First-principles data

tetragonal AgMn2InSe4 (space group I-42m, tetragonal) / r2SCAN+rVV10 / Cv(50 K): 80.8 J/(mol K) / Cv(100 K): 140.8 J/(mol K) / Cv(200 K): 180.8 J/(mol K) / Cv(298 K): 190.4 J/(mol K) / Cv(600 K): 197.6 J/(mol K) / Cv(1000 K): 198.4 J/(mol K)